Simulation summary

With r2SCAN, we obtain for Sc5Mg4Zn (space group P4/mmm) a magnetisation of 0.017 T and a spin polarisation at Fermi level of 8 %.
Calculations on Rb4NaCe3Se8 (space group R-3m) with r2SCAN+rVV10 yield a magnetisation of 0.023 T and a spin polarisation at Fermi level of 100 %.
With r2SCAN, we obtain for Tl2Mo9S11 (space group R-3) a magnetisation of 0.031 T and a spin polarisation at Fermi level of -25 %.
With r2SCAN, we obtain for tau-boride Ti2Co21B6 a magnetisation of 1.06 T and a spin polarisation at Fermi level of -47 %.
With r2SCAN, we obtain for NaLiRhO3 (space group C2/m) a magnetisation of 0.19 T and a spin polarisation at Fermi level of -100 %.
With r2SCAN, we obtain for TiVAl6 (space group P4/mmm) a magnetisation of 0.21 T and a spin polarisation at Fermi level of 35 %.
With r2SCAN+rVV10, we obtain for UI3Cl (space group C2/m) a magnetisation of 0.12 T.
With r2SCAN, we obtain for Ba2RhO4 (space group I4/mmm) a magnetisation of 0.12 T and a spin polarisation at Fermi level of -85 %.